Simulation summary

Tb3Co4Ge13 in Pm-3n / DFT (r2SCAN) / mass per unit volume: 8.27 g/cm^3
Mn2LiH4 in #227 / DFT (r2SCAN) / mass per unit volume: 3.69 g/cm^3 / formation energy ΔE_cp relative to the most competing phases: 40 meV/atom / cohesive energy: 2.62 eV atom⁻¹ / density of states at the Fermi energy: 0.27 per eV per atom
zinc-blende magnesium selenide / DFT (r2SCAN) / mass per unit volume: 3.27 g/cm^3 / formation energy ΔE_cp relative to the most competing phases: 5 meV/atom / cohesive energy: 3.59 eV atom⁻¹; vs experimental value: MgSe (phase not stated): density = 4.21 g/cm³, cohesive energy = 662 kJ/mol (heats of formation)
BiScCa2O6 in #148 / DFT-PBEsol / mass per unit volume: 5.440 g/cm^3 / mean nearest-neighbour distance: 2.133 Å / cell length a: 5.679 Å / unit-cell edge length c: 14.10 Å / average of the 12 shortest interatomic distances from the Ca site: 2.870 Å